Compound, Space group, System, Functional, Remark, Result
Ag2InGaPo4, I-4, -, HSE06 with spin-orbit coupling, -, "E_inv (HSE06, negative for inverted bands) -0.86 eV"
Al2AsSb, P4/nmm, -, GGA-PBEsol, without LO-TO splitting, top zone-centre optical mode 271 cm^-1
CsTl₂Cu₂F₇, "Immm, #71", -, r²SCAN, -, net spin moment 0.0 μB/atom
VPtS₂Te₂, "P2/m, #10", -, r²SCAN+D3(BJ), -, computed electronic band gap 0.0 eV
Ag₃SnI₂F₆, "C2/m, #12", -, HSE, -, max. abs. magnetic moment per Ag atom (within atomic spheres) 0.21 μB; max. abs. magnetic moment per I atom (within atomic spheres) 0.17 μB
RbLiNpBr₆, "P3̄1c, #163", -, HSE, -, computed minimum direct energy gap 3.27 eV
MgGeBr₄, "C2/m, #12", -, r²SCAN + SOC, -, magnitude of the valence-band spin splitting 0.00 meV; linear-in-k valence-band spin-splitting parameter 0.00 eV Å; spin splitting ΔCB 0.00 meV; conduction-band spin-splitting coefficient α 0.00 eV Å
Ca₃Ge₂P₄, "P2₁/c, #14", "phosphorus-site vacancy (V_P), site 4e at 0.0 0.56 0.75", DD-RSH-CAM, further charges may be stable, E(1+/0) - E_VBM 1.43 eV; donor ionization energy (1+/0) 0.04 eV
SmBS₃, "Pna2₁, #33", -, r²SCAN, -, largest linear electro-optic coefficient 4.18 pm/V; maximum n³r 67.4 pm/V; maximum n³r/ε with ε along the applied field 4.31 pm/V
SmRu₂CP, "Cmcm, #63", -, r²SCAN, -, shear elastic modulus 87.8 GPa; Young's modulus (Y) 230 GPa; ν 0.31; theoretical density 8.82 g cm⁻³; inverse volume compressibility 198 GPa; A^U 0.26
Sc2In4O9, P-3c1, interstitial Na, a hydrogen-like model (on r²SCAN's band mass), a hydrogen-like estimate, "donor level below the CBM 0.02 eV; ionization energy of the deepest defect level, measured from the nearer band edge 0.02 eV"
δ-Pd2Al3, P-3m1, "Y substituting for Pd, 1 in 18", r²SCAN+SOC, doubtful: it includes the strain energy of another functional's geometry, substitution energy E_sub 3.7 eV
KNaMg2Si4O10F2, C2/m, electrons, HSE06 + SOC, -, Seebeck coefficient at 300 K and a carrier concentration of 1e+18 cm⁻³ -404 μV/K; Seebeck coefficient at 300 K and a carrier concentration of 1e+19 cm⁻³ -213 μV/K; Seebeck coefficient at 300 K and a carrier concentration of 1e+20 cm⁻³ -68 μV/K
ZnAu2Al, P63/mmc, -, r²SCAN+SOC, -, average volume per atom 17 A^3/atom
Al3As2Sb, Imm2, +3% biaxial strain in the (010) plane, GGA-PBEsol, -, average volume per atom 26 A^3/atom
Pt3Ni5, Cmmm, "Co substituting for Pt (next to 8 Ni and 4 Pt), 1 in 12", r²SCAN, -, length of lattice vector a 7.214 Å; b 7.412 Å; length of lattice vector c 3.713 Å; mean distance between the dopant and its 12 nearest neighbours 2.572 Å; change in cell volume per atom -1.120 %